{"formula": "tetragonal NiRh2Zn", "sg": "P4/mmm, no. 123", "xc": "r2SCAN", "L* value": 83, "CIELAB a*": 5, "b*": 1, "CIELAB chroma": 5}
{"formula": "hexagonal Nb4AuC2O", "sg": "P-6m2, no. 187", "xc": "r2SCAN", "L* value": 79, "CIELAB a*": 1, "b*": 5, "CIELAB chroma": 5}